Computed values

| crystal | space group | method | result |
|---|---|---|---|
| Ca2LuSe2S | P-3m1 | r2SCAN | mass density 5.25 g/cm3; energy relative to competing phases 53 meV per atom; cohesive energy 4.94 eV/atom; DOS(EF) 0.21 per eV per atom |
| GaAs(100) [F-43m] covered by PrOI(001) [P4/nmm] | - | r2SCAN+rVV10 | work of separation (WoS) 0.315 J/m²; shortest distance across the interface 3.47 angstrom; interface dipole barrier -0.448 eV |
| Cs2Ag2Ni(SCN)6·2H2O | No. 14 | r2SCAN+rVV10 | Bader volume averaged over H sites 1.9 Å^3; Bader volume averaged over S sites 26.6 Å^3 |
| Eu2 F1 H3 | No. 164 | PBEsol | ΔEf -1.38 eV/atom |